PBEsol+DMFT gives Ti2TaP (space group Cmcm) an electronic heat capacity coefficient γ of 7.048 mJ/(mol K²). PET-OMAD-S (machine-learned potential) gives Mg2PN3 (space group Cmc21) a mean linear thermal expansion coefficient at 300 K of 4.105 10⁻⁶/K, a mean Grüneisen parameter at 300 K of 0.747, a heat capacity at constant pressure at 300 K of 97.20 J/(mol K) and an entropy at 298.15 K of 77.34 J/(mol K). PBEsol+DMFT gives HfTiGa4Al6 (space group I-42m) an electronic heat capacity coefficient γ of 11.04 mJ/(mol K²). r2SCAN, quasi-harmonic to first order, at constant pressure, with the electrons' part, if any gives Cu4ZnSn (space group F-43m) a heat capacity at constant pressure at 300 K by r2SCAN of 152.4 J/(mol K). As measured, AgGaTe2 (I-42d) has a standard entropy of 186.8 J/(mol K) (298 K, EMF). r2SCAN+rVV10 predicts that AgGaTe2 (space group P-4m2) has a vibrational entropy (50 K) of 40.0 J/(mol K), a vibrational entropy (100 K) of 84.0 J/(mol K), a vibrational entropy (200 K) of 143.6 J/(mol K), a vibrational entropy (298 K) of 181.6 J/(mol K), a vibrational entropy (600 K) of 250.4 J/(mol K) and a vibrational entropy (1000 K) of 300.8 J/(mol K). PET-OMat, harmonic, on a structure that the potential relaxed and DFT didn't gives PtAu2ZrO5 (space group Pmn21) a ratio of the lowest phonon gap's upper edge to its lower (1 if there is no gap) by a learned potential of 1, a zero-point energy by a learned potential of 58.1 meV per atom and a vibrational entropy at 298 K by a learned potential of 226.8 J/(mol K). r²SCAN predicts that LaMgRuIn3 (space group Pmma) has an energy above hull of 0.0 meV/atom, a cohesive energy of 3.64 eV/atom, a states at Fermi level of 0.50 per eV per atom, an unenhanced Sommerfeld coefficient of 7.02 mJ/(mol K²) and a density of 7.36 g/cm³. r2SCAN+U+rVV10 predicts that Tl3VBr7 (space group C2) has an energy above hull of 63 meV/atom, a states at Fermi level of 0.11 per eV per atom, an unenhanced Sommerfeld coefficient of 3.0 mJ/(mol K²), a density of 5.97 g/cm³ and a formation energy with spin-orbit coupling of -0.827 eV/atom. r²SCAN predicts that La3Ru2Ga2 (space group P21/m) has an energy above hull of 42 meV/atom, a cohesive energy of 4.83 eV/atom, a states at Fermi level of 0.75 per eV per atom, an unenhanced Sommerfeld coefficient of 12.39 mJ/(mol K²) and a density of 7.66 g/cm³. r²SCAN predicts that YRu4P3 (space group P4/mmm) has an energy above hull of 49 meV/atom, a cohesive energy of 5.81 eV/atom, a states at Fermi level of 0.53 per eV per atom, an unenhanced Sommerfeld coefficient of 10.00 mJ/(mol K²) and a density of 8.10 g/cm³. r²SCAN gives SrHfPd2 (space group P4/mmm) an energy above hull of 38 meV/atom, a cohesive energy of 4.71 eV/atom, a states at Fermi level of 0.54 per eV per atom, an unenhanced Sommerfeld coefficient of 5.12 mJ/(mol K²), a density of 9.17 g/cm³ and a formation energy with spin-orbit coupling of -0.622 eV/atom. r2SCAN+rVV10 gives Ba2Pd4SnBi3 (space group P-4m2) an energy above hull of 29 meV/atom, a cohesive energy of 4.05 eV/atom, a states at Fermi level of 0.53 per eV per atom, an unenhanced Sommerfeld coefficient of 12.4 mJ/(mol K²), a density of 9.41 g/cm³ and a formation energy with spin-orbit coupling of -0.682 eV/atom.